Computed values

| crystal | symmetry | theory | result |
|---|---|---|---|
| Ce2Ir2Pb | P4/mbm | r2SCAN meta-GGA | bare intraband plasma frequency ħω_p 2.89 eV; smallest eigenvalue of the unscreened plasma frequency tensor 2.70 eV; lowest bulk plasmon energy 11.17 eV; localized surface plasmon resonance quality factor −ε_1/ε_2 at 633 nm 0.07; solar absorptance of an opaque sample 39 %; luminous transmittance of a 10 nm thick film 16 % |
| SrPt2Zn2 | I4/mmm | r2SCAN meta-GGA | bare intraband plasma frequency ħω_p 4.25 eV; smallest eigenvalue of the unscreened plasma frequency tensor 2.27 eV; lowest bulk plasmon energy 11.30 eV; localized surface plasmon resonance quality factor −ε_1/ε_2 at 633 nm 0.39; solar absorptance of an opaque sample 37 %; luminous transmittance of a 10 nm thick film 26 % |
| Ac2HgO2 | I4/mmm | r2SCAN+rVV10 | bare intraband plasma frequency ħω_p 3.50 eV; smallest eigenvalue of the unscreened plasma frequency tensor 2.18 eV; lowest bulk plasmon energy 2.01 eV; width of the transparent region above the plasmon frequency 0.03 eV; solar absorptance of an opaque sample 53 %; luminous transmittance of a 10 nm thick film 85 % |
| La4YMg | P4/mmm | r2SCAN meta-GGA | bare intraband plasma frequency ħω_p 3.20 eV; smallest eigenvalue of the unscreened plasma frequency tensor 2.48 eV; lowest bulk plasmon energy 10.32 eV; localized surface plasmon resonance quality factor −ε_1/ε_2 at 633 nm 0.43; solar absorptance of an opaque sample 34 %; luminous transmittance of a 10 nm thick film 23 % |
| V7Au | Pm-3 | r2SCAN meta-GGA | bare intraband plasma frequency ħω_p 3.95 eV; lowest bulk plasmon energy 11.64 eV; localized surface plasmon resonance quality factor −ε_1/ε_2 at 633 nm 0.36; solar absorptance of an opaque sample 34 %; luminous transmittance of a 10 nm thick film 17 %; mean imaginary part of the interband dielectric function from 800 to 2500 nm 59 |
| Sr4Ru3O10 | Cmce | r2SCAN meta-GGA | bare intraband plasma frequency ħω_p 2.16 eV; smallest eigenvalue of the unscreened plasma frequency tensor 0.30 eV; lowest bulk plasmon energy 1.28 eV; width of the transparent region above the plasmon frequency 0.22 eV; solar absorptance of an opaque sample 68 %; luminous transmittance of a 10 nm thick film 80 % |
| 1T-MoS2 | - | r2SCAN+rVV10 | bare intraband plasma frequency ħω_p 3.44 eV; smallest eigenvalue of the unscreened plasma frequency tensor 2.01 eV; lowest bulk plasmon energy 7.96 eV; localized surface plasmon resonance quality factor −ε_1/ε_2 at 633 nm 0.07; solar absorptance of an opaque sample 53 %; luminous transmittance of a 10 nm thick film 57 % |
| NiCu3 | Cmmm | r2SCAN meta-GGA | bare intraband plasma frequency ħω_p 6.05 eV; smallest eigenvalue of the unscreened plasma frequency tensor 5.95 eV; lowest bulk plasmon energy 10.58 eV; localized surface plasmon resonance quality factor −ε_1/ε_2 at 633 nm 0.72; solar absorptance of an opaque sample 30 %; luminous transmittance of a 10 nm thick film 26 % |
| Ca3NiGe3 | C2/m | r2SCAN meta-GGA | bare intraband plasma frequency ħω_p 2.92 eV; smallest eigenvalue of the unscreened plasma frequency tensor 2.08 eV; lowest bulk plasmon energy 14.09 eV; solar absorptance of an opaque sample 55 %; luminous transmittance of a 10 nm thick film 31 %; bandwidth of hyperbolic dispersion 0.02 eV |
| Zr3RuCu2 | P-3m1 | r2SCAN meta-GGA | bare intraband plasma frequency ħω_p 4.09 eV; smallest eigenvalue of the unscreened plasma frequency tensor 3.98 eV; lowest bulk plasmon energy 13.52 eV; localized surface plasmon resonance quality factor −ε_1/ε_2 at 633 nm 0.27; solar absorptance of an opaque sample 40 %; luminous transmittance of a 10 nm thick film 27 % |
| Mg4Pt2InSi | P-6m2 | r2SCAN meta-GGA | bare intraband plasma frequency ħω_p 4.82 eV; smallest eigenvalue of the unscreened plasma frequency tensor 1.31 eV; lowest bulk plasmon energy 14.40 eV; localized surface plasmon resonance quality factor −ε_1/ε_2 at 633 nm 0.16; solar absorptance of an opaque sample 45 %; luminous transmittance of a 10 nm thick film 32 % |
| Hf2Co | C2/m | r2SCAN meta-GGA | bare intraband plasma frequency ħω_p 3.12 eV; smallest eigenvalue of the unscreened plasma frequency tensor 2.31 eV; lowest bulk plasmon energy 16.87 eV; solar absorptance of an opaque sample 41 %; luminous transmittance of a 10 nm thick film 19 %; bandwidth of hyperbolic dispersion 0.00 eV |